{"formula": "PbNbNO2", "sg": "P4/mmm", "xc": "MACE-MPA-0 (machine-learned potential)", "unit cell volume [Å³]": 69.72, "number of atoms in the cell": 5}
{"formula": "TaNiP2", "sg": "P63/mmc", "xc": "r2SCAN", "unit cell volume [Å³]": 111.8, "number of atoms in the cell": 8}
{"formula": "Rb2Tb2PuS6", "sg": "C2/m", "xc": "r2SCAN+rVV10", "unit cell volume (Z = 2) [Å³]": 646.4}
{"formula": "SrMgPH", "sg": "P-6m2", "xc": "PET-OMat-S (machine-learned potential)", "remark": "doubtful: the cell's symmetry or starting geometry may have kept it from a lower structure", "cell volume (4 atoms) [Å³]": 74.69}